Computed values

SrAs$_{2}$O$_{6}$ (space group P$\bar{3}$1m, No. 162), O self-interstitial, under the most favorable growth conditions for the defect by r2SCAN with HSE06 band edges → defect formation energy E^f for a mid-gap Fermi level 2.92 eV
film of W$_{5}$Si$_{3}$ on Si(111), with H segregated at the interface by r²SCAN → interfacial energy per unit area (γ$_{int}$) 1.33 J/m^2
KCa2Br5 (space group Immm) by r2SCAN+rVV10 → electron effective mass along b 0.36 m₀, electron m* (∥ a) 0.37 m₀, electron effective mass along c 0.50 m₀
RbAgCuCl5 (space group C2/c) by r2SCAN+U+rVV10 → net magnetic moment μ 0.00 μB per atom
lead mercury iodide Pb$_{2}$HgI$_{4}$ (space group R$\bar{3}$m, No. 166) by r2SCAN+rVV10 → hull distance 57 meV atom⁻¹, atomisation energy per atom 2.39 eV per atom, crystallographic density D$_{x}$ 6.33 g/cc, formation energy per atom including spin-orbit coupling -0.484 eV per atom
Fe2Ti3V(PO4)6 (space group P1) by r2SCAN+U shifted to the HSE06 gap → index of refraction at 589 nm along a principal axis tilted 34° from b 1.71, refractive index at 589 nm in a direction 55° from the a axis 1.82, index of refraction at 589 nm along a principal axis tilted 56° from b 1.84
dibismuth tritelluride (space group C2/m, No. 12), antisite Te on the Bi sublattice, Wyckoff position 4i (0.23, 0, 0.69), at the chemical potential limit that most favours the defect by r2SCAN+rVV10 with HSE06 band edges → defect formation energy E^f for a mid-gap Fermi level 0.32 eV
AlCu$_{3}$ intermetallic (space group P4/mmm, No. 123) by LDA → electronic density of states near the Fermi level (within about 0.2 eV) 0.293 states/eV per atom, Fermi velocity averaged over the Fermi surface 10.21 10⁵ m/s
(01$\bar{1}$1) vanadium hemicarbide surface (space group P$\bar{3}$m1, No. 164) by r²SCAN → electron work function 4.70 eV
gadolinium osmium boride Gd$_{2}$OsB$_{6}$ (space group Pbam, No. 55) by r²SCAN → on-site magnetic moment m_Os -0.05 Bohr magnetons
wurtzite zinc monoxide, H$_{i}$ migration, singly positive by r²SCAN (remark: this method missed its lab check) → activation energy for 3D migration 0.71 eV
Y$_{3}$Sc$_{7}$ intermetallic (space group C2/m, No. 12) by r²SCAN → g(E$_{F}$) 1.18 per eV per atom